First-principles data

Pb2ZnSeTe2 (space group I-4m2) | DFT-r2SCAN | unit cell volume 455.1 Å³ | number of formula units Z 2
In6AlN3As4 (space group R3m) | mBEEF | unit cell volume (hexagonal axes) 731.2 Å³ | number of atoms in the cell 42
SrHf2CoP4 (space group P-6m2) | DFT-r2SCAN | volume of the unit cell 149.8 Å³ | number of atoms in the cell 8
Na4SnS4 (space group P-421c) | DFT-r2SCAN | cell volume 426.6 Å³ | number of atoms in the cell 18
HfZrS3Se (space group Cm) | r2SCAN+D3(BJ) | unit cell volume 279.8 Å³ | number of formula units Z 2
ZnHf(BO3)2 (space group R-3) | r2SCANh | cell volume V (hexagonal axes, Z = 3) 293.4 Å³ | volume per atom 9.780 Å³
CaHfCu7Hg3 (space group Pm) | DFT-PBEsol | unit cell volume 195.4 Å³ | number of atoms in the cell 12 | volume per atom 16.28 Å³
LaSiAsO6 (space group P312) | DFT-r2SCAN | cell volume V 105.1 Å³ | number of atoms in the cell 9 | volume per atom 11.68 Å³
ZrMnFe (space group Amm2) | DFT-r2SCAN | cell volume (24 atoms) 374.6 Å³
Na2MnTeO6 (space group R3) | r2SCAN+U | volume of the unit cell (hexagonal axes) 359.1 Å³ | number of formula units Z 3
YTaN2O (space group Ima2) | DFT-r2SCAN | unit-cell volume (Z = 4) 248.5 Å³
RbKZnTe (space group F-43m) | PET-MAD-S 1.6 (machine-learned potential) | volume of the unit cell 599.3 Å³ | number of formula units Z 4
In2AlAsSe3 (space group Cm) | r2SCAN+rVV10 | unit cell volume (Z = 2) 380.9 Å³
SrMg5 (space group Pmma) | DFT-r2SCAN | cell volume V 336.6 Å³ | number of formula units Z 2
Fe3Te (space group P4/nmm) | DFT-r2SCAN | unit cell volume (8 atoms) 147.8 Å³
SrPb2Hf3O9 (space group Cmmm) | DFT-PBEsol | volume of the unit cell (30 atoms) 417.6 Å³
B5N3PAs (space group Imm2) | GFN1-xTB (tight binding) | unit cell volume 167.7 Å³ | number of formula units Z 2
Ca3IrO5 (space group Pnma) | DFT-r2SCAN | cell volume V (Z = 4) 479.5 Å³
MgHg5S6 (space group R32) | SevenNet-l3i5 (machine-learned potential) | cell volume V (hexagonal axes) 942.0 Å³ | number of atoms in the cell 36
Be3CdS4 (space group P-43m) | DFT-PBEsol | volume of the conventional unit cell (Z = 1) 132.8 Å³
Ba2TiSnO6 (space group P4/mmm) | rigid-ion Morse (force field) | unit cell volume (Z = 1) 134.4 Å³
W2AlInO8 (space group P-3m1) | DFT-PBEsol | unit cell volume 203.2 Å³ | number of atoms in the cell 12
La2Al2TeSe3 (space group Pm) | r2SCAN+SOC | volume of the unit cell (8 atoms) 208.1 Å³ | volume per atom 26.02 Å³
TiWO5 (space group I4mm) | DFT-PBEsol | cell volume V 243.4 Å³ | number of formula units Z 2
Li2ZnSnTe4 (space group I-42m) | DFT-r2SCAN | unit cell volume 499.2 Å³ | number of formula units Z 2
Co2PtCu3 (space group Amm2) | SevenNet-0 (machine-learned potential) | volume of the conventional unit cell (12 atoms) 150.2 Å³
Lu24Cu23ScO72 (space group P-1) | r2SCAN+U | unit cell volume (120 atoms) 1307 Å³
LiZn2ScO4 (space group I-42m) | LDA+U | cell volume V 184.4 Å³ | number of formula units Z 2
antiferrodistortive SrTiO3 | rigid-ion Morse (force field) (remark: doubtful) | cell volume V (20 atoms) 241.4 Å³
Ba3Ga2O5Cl2 (space group I213) | DFT-r2SCAN | volume of the conventional unit cell (Z = 4) 977.8 Å³ | volume per atom 20.37 Å³
EuCr2B6 (space group Immm) | DFT-PBE | cell volume V (18 atoms) 167.6 Å³
CaBiS2Cl (space group C2/m) | r2SCAN+rVV10 | unit-cell volume 520.8 Å³ | number of formula units Z 4 | volume per atom 26.04 Å³